Simulation summary

compound & symmetry & case & theory & result \\
\hline
delafossite CuAlO2 & R-3m & W substituting for Al, 1 in 13 & r2SCAN+D3(BJ)-ATM & substitutional energy 6.3 eV \\
La2MgIn2 & P4/mbm & - & r2SCAN & rigidity modulus 26.7 GPa; Young's modulus of elasticity 67.4 GPa; Poisson's ratio (μ) 0.26; density 5.72 g cm⁻³; inverse volume compressibility 46.6 GPa; universal elastic anisotropy (A$_U$) 0.68 \\
AlPSe$_4$ & C2/c & - & r2SCAN+rVV10 and r2SCAN & mean energy of the longitudinal polar phonons 44 meV \\
Sr3CdPtO6 & R-3c & - & r2SCAN & upper limit of the phonon spectrum 608 1/cm; maximum ω$_{LO}$(Γ) 608 1/cm; average phonon wavenumber 281 1/cm; Debye temperature Θ$_D$ based on the mean phonon frequency ⟨ω⟩ 540 K; largest phonon DOS gap 21 1/cm; zero-point vibrational energy 52.3 meV per atom \\
Np$_2$O$_2$S & P-3m1 & - & r2SCAN & magnitude of the spin contribution to the neptunium magnetic moment in the presence of SOC 3.12 μB \\
Ba2Ge & Pnma & - & r2SCAN & Ba RMS displacement per axis at 0 K 0.047 Å; Ge RMS displacement per axis at 0 K 0.052 Å \\
Al$_8$Cr$_4$Th & I4/mmm & - & r2SCAN & smallest chromium–chromium separation d$_{min}$ 2.59 Å; Cr–Al nearest-neighbor distance 2.63 Å; smallest aluminum–aluminum separation d$_{min}$ 2.68 Å; Th–Al nearest-neighbor distance 3.21 Å \\
wurtzite-kesterite copper zinc silicon sulfide & - & biaxially strained by +0.75% in the (001) plane & r2SCAN & longest center-to-vertex distance in the Si coordination polyhedron 2.154 Å; strain perpendicular to the (001) plane -0.614 % \\